Calculated properties

Calculations on non-crystalline Ta0.64Mg0.36O1.96 with r2SCAN+rVV10 (remark: a learned potential made the glass) yield a mass density of 6.83 g/cm3.

Calculations on SrCa2SbO6 (space group R-3) with r²SCAN yield a Curie temperature of 85 K, a magnetic transition temperature (MFA) of 135 K, a Curie–Weiss θ of 135 K and a magnon band width of 656 meV.

With GGA-PBEsol, we obtain for Ti6Ga2C (space group P4/mmm) (+1% axial strain in the [001] direction) a cell volume per atom of 15 Å³/atom.

Calculations on BaReF8 (space group P4/nmm) with r²SCAN yield a cell volume per atom of 13 Å³/atom.

With r2SCAN+rVV10, we obtain for Ba2YInS5 (space group Cmc2_1) a modulus of elasticity in shear of 25.7 GPa, a Young's modulus of 64.7 GPa, a ν of 0.26, a ρ of 4.45 g/cm3, a bulk modulus of elasticity of 42.9 GPa and a universal anisotropy index (5G_V/GR + KV/KR − 6) of 0.64.

Calculations on MnFe2Rh3 (space group P4/mmm) with r²SCAN yield a cell volume per atom of 14 Å³/atom.

Calculations on K2(N3)I (space group P4/mbm) with r²SCAN yield an energy above the hull (EAH) of 8 meV atom⁻¹, a cohesive energy of the solid of 3.58 eV atom⁻¹, a ρ of 2.88 g/cm3 and a formation energy with SOC of -0.684 eV atom⁻¹.

Calculations on Ba3WN4 (space group Pmn21) with r²SCAN yield a me* (DOS) of 0.95 m0, an electron effective density of states (Nc) at 300 K of 2.3e+19 cm⁻³, a spacing of the two lowest CBs of 0.20 eV, an effective mass of a hole (m*h) of 1.5 m0, a hole density-of-states effective mass of 1.5 m0 and a valence-band effective DOS at 300 K of 4.6e+19 cm⁻³.

Calculations on Fm-3m CdO(100) on P3221 SiO2(01-11) with r2SCAN+rVV10 yield a W_sep of 1.34 J/m2, a closest atomic contact across the interface of 1.61 Å and an interface dipole of -1.57 eV.

With r2SCAN+U+rVV10, we obtain for LiV3Cl8 (space group R-3m) a Fermi-level density of states of 0.27 per eV per atom.

Calculations on Ag2MgTiSe4 (space group I-4) with r2SCAN+rVV10 yield a band gap pressure coefficient of 1.0 meV/GPa, a calculated volume deformation potential of the band gap aV of -0.06 eV, a calculated dE_g^dir/d ln V of -0.58 eV and a bulk modulus of elasticity of 54.8 GPa.

Calculations on CrTa2Se4 (space group C2/m) with r²SCAN yield a net magnetization of 0.0 Bohr magnetons per atom.

With r²SCAN, we obtain for MgTiPt4Zn2 (space group P4/mmm) an ε2 at 3 eV excluding the intraband (Drude) term of 17 and an ε2 at 5 eV excluding the intraband (Drude) term of 9.0.

Calculations on interstitial C in Hf3Zr6O (space group Cmc21) with r²SCAN yield an Eb of one added C atom of 1.91 eV, a ΔV on adding one C atom of 6.6 Å3 and a net cell magnetic moment change ΔM for one added C atom of 0.00 μ_B.

With r2SCAN with HSE06 band edges, we obtain for a native Mo interstitial (Mo_i) in In2MoO6 (space group P4_2/mnm) (optimal growth conditions for forming the defect) (remark: further charges may be stable) a formation energy in the +6 charge state with the Fermi level at the valence band maximum of -12.19 eV and a formation energy in the +5 charge state with the Fermi level at the valence band maximum of -10.60 eV.

With r2SCAN+U, we obtain for CeH2CP2O6 (space group C2/m) a bulk modulus B0 of 47 GPa.